At the PBEsol level, monoclinic AuKCsP [P2_1/m] (P = 2 GPa) (remark: doubtful) shows a mean electronic relative permittivity of 8.060 and a long-wavelength refractive index (mean over directions) of 2.839.
According to r2SCAN, monoclinic CaSr2BaSeS3 [Pm] has a mean electronic relative permittivity of 4.514 and a long-wavelength refractive index (mean over directions) of 2.125.
At the PBEsol level, rhombohedral GaAlAg2O4 [R-3m] ((1+1) SL) shows a mean electronic relative permittivity of 6.180 and a long-wavelength refractive index (mean over directions) of 2.486.
At the PBEsol level, trigonal PtCsRbC2 [P3m1] (remark: doubtful) shows a mean electronic relative permittivity of 7.921 and a long-wavelength refractive index (mean over directions) of 2.814.
At the r2SCAN+D3(BJ) level, tetragonal SrO2 [I4/mmm] shows a mean electronic relative permittivity of 3.102, a long-wavelength refractive index (mean over directions) of 1.761 and a birefringence (extraordinary less ordinary index) of 0.082.
According to PBEsol, cubic HfRb2Br6 [Fm-3m] has a mean electronic relative permittivity of 3.532, a long-wavelength refractive index (mean over directions) of 1.879 and a birefringence (extraordinary less ordinary index) of 0.000.
According to PBEsol, orthorhombic SnAu2BaS4 [I222] (remark: doubtful) has a mean electronic relative permittivity of 7.531 and a long-wavelength refractive index (mean over directions) of 2.744.
According to r2SCAN+D4, Cd2Si2P3As [C2] has a mean electronic relative permittivity of 10.01 and a long-wavelength refractive index (mean over directions) of 3.164.